formula  symmetry  theory  result
HfMoN2  P-6m2  PBEsol  volume of the conventional unit cell 42.82 Å³; number of atoms in the cell 4; volume per atom 10.71 Å³
Co3Be2Si  P-3m1  r2SCAN  volume of the conventional unit cell (Z = 1) 54.42 Å³; volume per atom 9.070 Å³
IrSi64  P-43m  r2SCAN  volume of the conventional unit cell 1294 Å³; number of formula units Z 1
Nb2CAs MAX phase  -  optB88-vdW  volume of the conventional unit cell 116.1 Å³; number of formula units Z 2
TlCrF3  I4/mcm  r²SCAN+U  volume of the conventional unit cell 307.4 Å³; number of atoms in the cell 20
K3Ca(PO4)2  C2/m  r2SCAN  volume of the conventional unit cell (28 atoms) 413.6 Å³; volume per atom 14.77 Å³
Ti2Si5C7  R3m  HSE06  volume of the conventional unit cell (hexagonal axes) 463.5 Å³; number of atoms in the cell 42
KGaSe2  I4/mcm  HSE06  volume of the conventional unit cell 429.8 Å³; number of atoms in the cell 16; volume per atom 26.86 Å³
Pt2GaSb  Pmn2_1  SevenNet-0 (machine-learned potential)  volume of the conventional unit cell (Z = 2) 147.2 Å³
Ni6BSi2  P-62m  r2SCAN  volume of the conventional unit cell 89.98 Å³; number of formula units Z 1
ZrTiSb  P4/nmm  r2SCAN  volume of the conventional unit cell (6 atoms) 123.6 Å³
C14S4F8  P2_1/c  r²SCAN+D4  volume of the conventional unit cell (Z = 2) 710.8 Å³
MgGaSiAs3  Cc  r²SCAN+rVV10  volume of the conventional unit cell 553.4 Å³; number of atoms in the cell 24; volume per atom 23.06 Å³
LiNO2  Imm2  SevenNet-l3i5 (machine-learned potential)  volume of the conventional unit cell 86.58 Å³; number of formula units Z 2
CaCu2NiV2O8(OH)2  P21  r2SCAN  volume of the conventional unit cell (Z = 2) 382.3 Å³
Na2TlInI4  P2/m  PBEsol  volume of the conventional unit cell (Z = 1) 293.7 Å³
ScPd2Ag  P4/mmm  HISS  volume of the conventional unit cell 65.43 Å³; number of atoms in the cell 4
Ag5S3  C2  r²SCAN+rVV10  volume of the conventional unit cell 2856 Å³; number of formula units Z 18
rhombohedral diarsenic tritelluride  -  r²SCAN+rVV10  volume of the conventional unit cell (hexagonal axes, 15 atoms) 426.6 Å³; volume per atom 28.44 Å³
LaYO3 (lanthanum yttriate)  P2/m  LDA  volume of the conventional unit cell (10 atoms) 142.9 Å³
CoAgCu4  R-3m  PBEsol  volume of the conventional unit cell (hexagonal axes, 18 atoms) 262.1 Å³
SnSi2GeO8  C2  PBEsol  volume of the conventional unit cell 368.4 Å³; number of atoms in the cell 24
CdB2H8  P4_2nm  r2SCAN  volume of the conventional unit cell 208.3 Å³; number of formula units Z 2
Ca2NiPdN  P4/mmm  r2SCAN  volume of the conventional unit cell (5 atoms) 87.40 Å³; volume per atom 17.48 Å³